* Y2TiAlN (yttrium titanium aluminum nitride) (P4/mmm): r²SCAN colour CIELAB (L*) 75, colour CIELAB (a*) 1, colour CIELAB (b*) 1, colour CIELAB (C*) 1
* NaEuTiNbO6F (Imma): r²SCAN electron mass (along a) 3.9 m_e, electron mass (along c) 8.5 m_e, electron mass (along b) 13 m_e
* intermetallic WAgCoCu (F-43m): MACE-MPA-0 (machine-learned potential) (remark: doubtful: the cell is unstable against strain in DFT) elastic constant C11 179.1 GPa, elastic constant C12 215.0 GPa, elastic constant C44 52.71 GPa
* AgBi2Se3Cl (P21/m): HSE calculated band gap 1.1 eV